formula	space group	functional	unit cell volume (8 atoms) [Å³]
NbMo3	Pm-3n	MACE-MPA-0 (machine-learned potential)	135.9